With DFT (r2SCAN), we obtain for MoCo2Rh (Cmcm) an average QTAIM charge of Mo of 0.80 e, an average QTAIM charge of Co of -0.06 e and an average QTAIM charge of Rh of -0.68 e.
Calculations on HfV2Al4 (I4/mmm) with DFT (r2SCAN) yield an average QTAIM charge of Hf of 1.19 e, an average QTAIM charge of V of 0.32 e and an average QTAIM charge of Al of -0.46 e.
Calculations on Hf2CoRh (P4/mmm) with DFT (r2SCAN) yield an average QTAIM charge of Hf of 1.48 e, an average QTAIM charge of Co of -1.30 e and an average QTAIM charge of Rh of -1.66 e.
With r2SCAN+rVV10, we obtain for triclinic C₅H₄BaN₂O₅ (P1̄, triclinic) an average QTAIM charge of Ba of 1.70 e, an average QTAIM charge of C of 0.88 e, an average QTAIM charge of O of -1.29 e, an average QTAIM charge of N of -0.77 e and an average QTAIM charge of H of 0.47 e.
Calculations on tetragonal MoNbSnO₆ (P4₂nm, tetragonal) with r2SCAN+U yield an average QTAIM charge of Sn of 2.61 e, an average QTAIM charge of Nb of 2.92 e, an average QTAIM charge of Mo of 2.04 e and an average QTAIM charge of O of -1.26 e.
Calculations on tetragonal Zn₂Ag₄Mg (I4/mmm, tetragonal) with DFT (r2SCAN) yield an average QTAIM charge of Mg of 1.55 e, an average QTAIM charge of Ag of -0.50 e and an average QTAIM charge of Zn of 0.22 e.
Calculations on LaPt4Bi12 (Im-3) with r2SCAN+rVV10 yield an average QTAIM charge of La of 1.45 e, an average QTAIM charge of Pt of -0.89 e and an average QTAIM charge of Bi of 0.18 e.
With DFT (r2SCAN), we obtain for NiSn (Pbam) an average QTAIM charge of Ni of -0.36 e and an average QTAIM charge of Sn of 0.36 e.